- Ba4NpZr3O12 [Im-3m]: r²SCAN+U mean Bader basin volume V_Bader of Ba 23.3 Å3, mean Bader basin volume V_Bader of Np 15.3 Å3, mean Bader basin volume V_Bader of Zr 10.0 Å3, mean Bader basin volume V_Bader of O 14.3 Å3